α-Cr5Al8(02-21) slab, Cr-terminated, with CrAl2 beneath
functional: r2SCAN meta-GGA
work function: 4.08 eV

Rb3Ho(BO3)2 [P-3m1]
functional: r2SCAN meta-GGA
mh (∥ ab): 1.5 m_0

monoclinic Sr6SSe3Te2 [#12]
functional: HSE06 hybrid DFT
computed lowest direct bandgap: 2.808 eV
direction-averaged hole mass mh (harmonic mean): 0.442 m_0

alpha-quartz GeO2 [P3121], Si on Ge's site next to a vacancy of O
functional: PBE0
remark: Si_Ge–v_O(+2) may not be converged
transition level (2+/0) above Ev: 3.36 eV

cubic Fr2NaYF6 [#225]
functional: r2SCAN meta-GGA
average Bader volume of Fr: 36.0 Å3
average Bader volume of Na: 8.7 Å3
average Bader volume of Y: 12.1 Å3
average Bader volume of F: 16.4 Å3

MgHgS2 [P3m1]
functional: r2SCAN meta-GGA
computed VBM–CBM gap: 1.26 eV

trigonal SnPt2S2Se4 [#156], +1.5% strain along [0001], no Poisson relaxation
functional: HSE06+D3(BJ)
computed VBM–CBM gap: 0.00 eV

trigonal Cs3Bi(AsO4)2 [#164]
functional: r2SCAN meta-GGA
E_f: -1.69 eV/atom